DFT results

Formula  Space group  Method  Vibrational entropy (50 K) [J/(mol K)]  Vibrational entropy (100 K) [J/(mol K)]  Vibrational entropy (200 K) [J/(mol K)]  Vibrational entropy (298 K) [J/(mol K)]  Vibrational entropy (600 K) [J/(mol K)]  Vibrational entropy (1000 K) [J/(mol K)]
I6K2O18Zr  R-3, no. 148  r²SCAN  78  227  478  672  1080  1409
C10H8Cl2MnN2  Pban, no. 50  r2SCAN+rVV10  30  87  189  271  481  695